Computed values

Q: What does DFT-r2SCAN give for Ta$_2$Fe$_3$Si [#194] (remark: metallic, and in good metals electrons carry most of the heat)?
A: The bulk over shear modulus is 1.59, the longitudinal sound speed is 5.61 km/s, the transverse sound speed is 3.28 km/s, the mean sound speed is 3.64 km/s, the Debye temperature is 459 K and the minimum lattice thermal conductivity is 1.2 W/(m K).

Task: estimate the DFT-r2SCAN result for Nd$_4$MnOSe$_6$ [#186].
Answer: bulk over shear modulus 2.38, longitudinal sound speed 4.12 km/s, transverse sound speed 2.14 km/s, mean sound speed 2.40 km/s, Debye temperature 248 K and minimum lattice thermal conductivity 0.57 W/(m K)

Q: What does DFT-r2SCAN give for Sr$_3$Si$_5$ [#63] (remark: metallic, and in good metals electrons carry most of the heat)?
A: The bulk over shear modulus is 1.42, the longitudinal sound speed is 5.16 km/s, the transverse sound speed is 3.11 km/s, the mean sound speed is 3.44 km/s, the Debye temperature is 353 K and the minimum lattice thermal conductivity is 0.75 W/(m K).

Task: estimate the r2SCAN+rVV10 result for SrCuTaS$_4$ [#11].
Answer: bulk over shear modulus 2.37, longitudinal sound speed 2.87 km/s, transverse sound speed 1.49 km/s, mean sound speed 1.67 km/s, Debye temperature 172 K and minimum lattice thermal conductivity 0.39 W/(m K)

Q: What does r2SCAN+rVV10 give for FrCu3S2 [P-3m1]?
A: The bulk over shear modulus is 2.24, the longitudinal sound speed is 2.64 km/s, the transverse sound speed is 1.40 km/s, the mean sound speed is 1.56 km/s, the Debye temperature is 155 K and the minimum lattice thermal conductivity is 0.33 W/(m K).

Task: estimate the r2SCAN+rVV10 result for V2O5 [C2/m].
Answer: bulk over shear modulus 1.96, longitudinal sound speed 6.12 km/s, transverse sound speed 3.37 km/s, mean sound speed 3.75 km/s, Debye temperature 484 K and minimum lattice thermal conductivity 1.3 W/(m K)

Task: estimate the DFT-r2SCAN result for ZrNiIrAl [#216].
Answer: bulk over shear modulus 2.88, longitudinal sound speed 5.27 km/s, transverse sound speed 2.57 km/s, mean sound speed 2.89 km/s, Debye temperature 347 K and minimum lattice thermal conductivity 0.95 W/(m K)

Task: estimate the r2SCAN+U result for Mn$_2$TeO$_6$ [#136].
Answer: bulk over shear modulus 2.36, longitudinal sound speed 6.99 km/s, transverse sound speed 3.64 km/s, mean sound speed 4.07 km/s, Debye temperature 545 K and minimum lattice thermal conductivity 1.6 W/(m K)

Task: estimate the DFT-r2SCAN result for Cs$_2$Cu(SeO$_4$)$_2$·4H$_2$O [#14].
Answer: bulk over shear modulus 2.21, longitudinal sound speed 3.20 km/s, transverse sound speed 1.70 km/s, mean sound speed 1.90 km/s, Debye temperature 238 K and minimum lattice thermal conductivity 0.65 W/(m K)

Q: What does DFT-r2SCAN give for Y$_3$IrO$_6$ [#148]?
A: The bulk over shear modulus is 2.81, the longitudinal sound speed is 4.74 km/s, the transverse sound speed is 2.33 km/s, the mean sound speed is 2.61 km/s, the Debye temperature is 327 K and the minimum lattice thermal conductivity is 0.92 W/(m K).

Q: What does r2SCAN+rVV10 give for PdTe$_4$ [#53] (remark: metallic, and in good metals electrons carry most of the heat)?
A: The bulk over shear modulus is 3.70, the longitudinal sound speed is 2.78 km/s, the transverse sound speed is 1.24 km/s, the mean sound speed is 1.40 km/s, the Debye temperature is 137 K and the minimum lattice thermal conductivity is 0.32 W/(m K).

Task: estimate the DFT-r2SCAN result for Ca$_3$GaO [#221] (remark: metallic, and in good metals electrons carry most of the heat).
Answer: bulk over shear modulus 1.33, longitudinal sound speed 5.99 km/s, transverse sound speed 3.67 km/s, mean sound speed 4.05 km/s, Debye temperature 432 K and minimum lattice thermal conductivity 0.95 W/(m K)

Task: estimate the DFT-r2SCAN result for NiAu$_2$Zn [#123] (remark: metallic, and in good metals electrons carry most of the heat).
Answer: bulk over shear modulus 3.46, longitudinal sound speed 3.91 km/s, transverse sound speed 1.79 km/s, mean sound speed 2.01 km/s, Debye temperature 245 K and minimum lattice thermal conductivity 0.69 W/(m K)

Q: What does DFT-r2SCAN give for Mg$_2$Ir$_5$AlB$_2$ [#127] (remark: metallic, and in good metals electrons carry most of the heat)?
A: The bulk over shear modulus is 1.89, the longitudinal sound speed is 5.41 km/s, the transverse sound speed is 3.01 km/s, the mean sound speed is 3.36 km/s, the Debye temperature is 427 K and the minimum lattice thermal conductivity is 1.2 W/(m K).

Task: estimate the r2SCAN+rVV10 result for Hg$_2$CdTe$_2$Se [#36].
Answer: bulk over shear modulus 3.55, longitudinal sound speed 2.95 km/s, transverse sound speed 1.34 km/s, mean sound speed 1.51 km/s, Debye temperature 140 K and minimum lattice thermal conductivity 0.31 W/(m K)

Task: estimate the DFT-r2SCAN result for BaLaMg$_2$Ni [#123] (remark: metallic, and in good metals electrons carry most of the heat).
Answer: bulk over shear modulus 1.59, longitudinal sound speed 3.84 km/s, transverse sound speed 2.25 km/s, mean sound speed 2.49 km/s, Debye temperature 241 K and minimum lattice thermal conductivity 0.49 W/(m K)